formula  symmetry  method  remark  result
LiLaAg2  R-3m  DFT (LDA)  -  unit-cell volume (hexagonal axes, 12 atoms) 258.1 Å³; volume per atom 21.51 Å³
ZnCN2  I-4m2  r²SCAN+rVV10  -  unit cell volume 102.4 Å³; number of atoms in the cell 8; volume per atom 12.80 Å³
BI3  P63/m  rev-vdW-DF2  doubtful: two programs disagree under rev-vdW-DF2  unit cell volume 308.3 Å³; number of atoms in the cell 8
Ge5Si  I-4m2  DFT (PBE)  -  unit cell volume 279.5 Å³; number of formula units Z 2
Na3S2O  P3  MACE-MPA-0+D3(BJ) (machine-learned potential)  -  volume of the conventional unit cell (12 atoms) 222.5 Å³
Ca2MgPd  P4/mmm  DFT (r2SCAN)  -  unit cell volume 105.1 Å³; number of atoms in the cell 4; volume per atom 26.28 Å³
B2 RuAl  Pm-3m  DFT (LDA)  -  volume of the conventional unit cell (2 atoms) 25.89 Å³
Sr3CaSi2S8  P1  DFT (r2SCAN)  -  unit cell volume 339.4 Å³; number of formula units Z 1; volume per atom 24.24 Å³